DFT results

compound  space group  method  result
FeMoNbV  #216  r2SCAN  orbital-resolved DOS at E_F for Nb 4d (eV⁻¹ per Nb atom) 0.53; orbital-resolved DOS at E_F for V 3d (eV⁻¹ per V atom) 0.60; orbital-resolved DOS at E_F for Mo 4d (eV⁻¹ per Mo atom) 0.33; orbital-resolved DOS at E_F for Fe 3d (eV⁻¹ per Fe atom) 0.54
Co5Ni7  #65  r2SCAN  orbital-resolved DOS at E_F for Co 3d (eV⁻¹ per Co atom) 0.76; orbital-resolved DOS at E_F for Ni 3d (eV⁻¹ per Ni atom) 0.67
Au5Ga2Zn2  #12  r2SCAN  orbital-resolved DOS at E_F for Au 5d (eV⁻¹ per Au atom) 0.072; orbital-resolved DOS at E_F for Zn 3d (eV⁻¹ per Zn atom) 0.005; orbital-resolved DOS at E_F for Ga 4s (eV⁻¹ per Ga atom) 0.10; orbital-resolved DOS at E_F for Ga 4p (eV⁻¹ per Ga atom) 0.41
Y3Co6Ge5  Pmmn  r2SCAN  orbital-resolved DOS at E_F for Y 4d (eV⁻¹ per Y atom) 0.46; orbital-resolved DOS at E_F for Co 3d (eV⁻¹ per Co atom) 0.46; orbital-resolved DOS at E_F for Ge 4s (eV⁻¹ per Ge atom) 0.021; orbital-resolved DOS at E_F for Ge 4p (eV⁻¹ per Ge atom) 0.23